| Formula | Space group | System | Method | Remark | Result | experiment |
|---|---|---|---|---|---|---|
| C16H22CdN4O8 | P-1, no. 2 | - | r²SCAN+rVV10 | - | mean atoms-in-molecules (AIM) basin volume for N 14.5 Å^3; mean atoms-in-molecules (AIM) basin volume for H 4.4 Å^3; mean atoms-in-molecules (AIM) basin volume for Cd 15.1 Å^3; mean atoms-in-molecules (AIM) basin volume for C 9.4 Å^3; mean atoms-in-molecules (AIM) basin volume for O 16.6 Å^3 | - |
| Fm-3m NaCl(100) on Fd-3m ZnAl2O4(100) | - | - | r²SCAN+rVV10 | - | shortest interfacial contact distance 2.13 Å; interfacial dipole shift -2.13 eV | - |
| Ca3In2O5Se | P4/mmm, no. 123 | - | DFT (LDA) | - | average electron effective mass 0.20 m₀ | - |
| AgAlSiTe4 | I-4, no. 82 | - | r²SCAN+rVV10 | - | calculated band gap 1.37 eV | - |
| SrCaPb | Pnma | at 600 K | DFT-r2SCAN | - | single-grain lattice thermal conductivity κl (a axis, 100 nm grain) 0.54 W/m·K; lattice thermal conductivity along the b axis within a single 100 nm grain 0.66 W/m·K; lattice contribution to the thermal conductivity along c within one grain of size 100 nm 0.55 W/m·K | - |
| Ba2PdIrO6 | C2/m, no. 12 | - | DFT-r2SCAN | - | average electron effective mass 19.00 m₀ | - |
| MnPt6Ge | P4/mmm, no. 123 | - | DFT-r2SCAN | - | minimum manganese–platinum bond distance d_min 2.77 Å; minimum platinum–germanium bond distance d_min 2.77 Å; nearest-neighbour spacing d(Pt–Pt) 2.77 Å | - |
| MoGe | P213, no. 198 | - | DFT-r2SCAN | - | molybdenum 4d occupation number per atom 5.4; molybdenum 4d band centre (filled states only, Fermi level at zero) -2.63 eV; germanium 4s occupation number per atom 1.3; germanium 4s band centre (filled states only, Fermi level at zero) -9.27 eV; germanium 4p occupation number per atom 2.7; germanium 4p band centre (filled states only, Fermi level at zero) -3.78 eV | - |
| C | Fd-3m | Ge on C's site next to interstitial H | DFT-r2SCAN | - | binding energy of the complex (Ge_C⁰ + H_i⁺ -> (Ge_C–H_i)⁺, > 0 is attractive) 0.31 eV; binding energy of the complex (Ge_C⁰ + H_i⁻ -> (Ge_C–H_i)⁻, > 0 is attractive) -0.33 eV | - |
| triclinic ruthenium tetraphosphide | - | Si substituting for P, 2i site at (0.21, 0.7, 0.88), under the growth conditions most favorable for the defect | r²SCAN with HSE06 band edges | - | formation energy at the VBM for charge state 0 1.61 eV; formation energy at the VBM for charge state -1 1.75 eV | - |
| Pb2O(CO3) | P212121 | - | DFT-r2SCAN | - | effective electron mass in the c direction 0.75 m₀; me*[100] 1.0 m₀; electron effective mass me* along the b direction 1.6 m₀ | - |
| C9H7BrO2 | P1, no. 1 | - | r²SCAN+rVV10 | - | B/G 2.67; longitudinal wave speed cL 3.28 km s⁻¹; transverse sound velocity 1.64 km s⁻¹; mean acoustic wave velocity 1.84 km s⁻¹; T_Debye 255 K; minimum lattice thermal conductivity κ_min 0.79 W/m·K | - |
| cubic perovskite rubidium calcium fluoride | - | - | r²SCANh | - | shear modulus (isotropic average) 30.1 GPa; isotropic Young's modulus 76.4 GPa; orientation-averaged Poisson's ratio 0.271; elastic stiffness c11 123 GPa; elastic stiffness c12 22.2 GPa; elastic stiffness c13 22.2 GPa | shear modulus 27.28 GPa (cubic perovskite, 298 K, Hill average of measured single-crystal elastic constants, ultrasonic pulse), Poisson's ratio 0.27 (perovskite, 298 K, Hill average of measured single-crystal constants, ultrasonic pulse) |
| Ca2Bi2Se5 | P-3m1, no. 164 | Bi vacancy | r²SCAN+rVV10 with HSE06 band edges | further charges may be stable | spectral width of the emission at T = 300 K (h⁺ capture, initial q = 0) 0.39 eV | - |
| Bi2SbTe | R-3m | - | PBEsol with spin–orbit coupling | - | free-carrier plasma frequency 6.9 eV; r.m.s. band velocity at the Fermi level 1.10 ×10⁶ m/s; Fermi-level density of states g(EF) summed over spin 0.49 per eV per atom; λe-ph 0.74; transport electron-phonon coupling constant 0.86; median phonon energy weighted by α_tr²F(ω)/ω 8.9 meV | - |
| beta-gallium oxide | - | Zn substituting for Ga complexed with C substituting for O | DFT-r2SCAN | the host may rearrange around C_O–Zn_Ga(+5); C_O–Zn_Ga(+5) may not be converged | binding energy of the complex (C_O⁴⁺ + Zn_Ga⁺ -> (C_O–Zn_Ga)⁵⁺, > 0 is attractive) 3.56 eV | - |
| KPt4B4 | I4/m, no. 87 | - | DFT-r2SCAN | - | avg. Im ε_inter for λ from 800 to 2500 nm 30 | - |
| La5Bi2O12 | C2/m, no. 12 | - | DFT-r2SCAN | - | elastic constant C11 198 GPa; elastic constant C12 80.3 GPa; elastic constant C13 88.2 GPa; elastic constant C22 219 GPa; elastic constant C23 82.0 GPa; elastic constant C33 174 GPa | - |
| gallium bismuthide (GaBi) | Fmmm, no. 69 | - | r²SCAN+rVV10 | - | modulus of the bismuth nuclear quadrupole coupling e²Qq/h 98.8 MHz; highest pure quadrupole resonance frequency of bismuth 16.4 MHz | - |
| ZrMoN | P4/nmm, no. 129 | interstitial Zn atom | DFT-r2SCAN | with one N atom pushed out of its site, with the framework broken | binding energy of an extra zinc atom to the host lattice -6.24 eV | - |
| Na6OCl4 | R-3c, no. 167 | - | DFT-r2SCAN | - | E_hull 44 meV atom⁻¹; cohesion energy 3.17 eV/atom; density 2.15 g/cm3 | - |
| Sr2Pt4Ga3Sb | P-4m2 | - | DFT-r2SCAN | - | bulk modulus K 105 GPa | - |
| L12 Pd3Sn | Pm-3m | - | r²SCAN+D3 | - | formation energy -0.53 eV/atom | - |
| Ba2ScGaSe5 | Cmc21, no. 36 | T = 600 K | r²SCAN+rVV10 | - | third-order force as a percentage of the second-order force for classical thermal displacements 28; percentage contribution of four-phonon processes to the scattering of heat-carrying phonons 13; tunnelling contribution as a percentage of thermal conductivity 18 | - |
| NaEu(C2O4)(SO3)·3H2O | P-1, no. 2 | - | r²SCAN+rVV10 | - | average electron effective mass 18.00 m₀ | - |
| tin(II) oxalate (SnC2O4) | C2/c, no. 15 | under biaxial strain of -0.5% in the (001) plane | TM | - | calculated minimum direct energy gap 2.542 eV | - |
| V2OF4 | C2/c, no. 15 | - | r²SCAN+U | - | Weiss temperature θW 725 K | - |
| Ba3BiAsS8 | P3m1 | - | PBEsol+D3(BJ) | - | formation energy -1.13 eV/atom | - |
| Ag3BiO3 | I41, no. 80 | Sn substituting for Bi, site 8b, x/a = 0.1, y/b = 0.78, z/c = 0.63 | r²SCAN with HSE06 band edges | - | zero-phonon line for hole capture in charge state -1 1.42 eV; lattice relaxation energy for hole capture by the -1 charge state 0.48 eV; avg. phonon energy (h⁺ capture at q = -1) 30 meV; lower-bound Huang-Rhys factor for capture of a hole by the defect with charge -1 16.0; classical energy barrier for hole capture by multiphonon emission at charge -1 0.47 eV; emission maximum assuming radiative hole capture by a center of charge -1 0.94 eV | - |
| Y3Co4Al4 | I-43m, no. 217 | - | DFT-r2SCAN | - | relative change in magnetic moment per unit volumetric strain, (dM/M)/(dV/V) 10.7; bulk modulus under hydrostatic loading 80.1 GPa | - |
| Li4IrO5 | I4/m, no. 87 | - | DFT-r2SCAN | - | minimum iridium–oxygen bond distance d_min 1.92 Å; minimum lithium–oxygen bond distance d_min 1.99 Å | - |
| BeHgMgTe3 | Imm2, no. 44 | - | DFT-HSE06 | - | frequency of the lowest Γ-point optical mode (negative values denote imaginary frequencies) 30.72 cm-1 | - |